Simulation summary

r²SCAN+rVV10 gives C22H18O8Zn (C2, #5) an elastic constant C11 of 35.2 GPa, an elastic constant C12 of 9.2 GPa, an elastic constant C13 of 6.1 GPa, an elastic constant C22 of 17.2 GPa, an elastic constant C23 of 11.3 GPa and an elastic constant C33 of 13.9 GPa.
DFT-r2SCAN gives Ca2NiN2 (I4/mmm, #139) a one-dimensional rms displacement of Ca atoms at 0 K of 0.047 Å, a one-dimensional rms displacement of Ni atoms at 0 K of 0.043 Å and a one-dimensional rms displacement of N atoms at 0 K of 0.059 Å.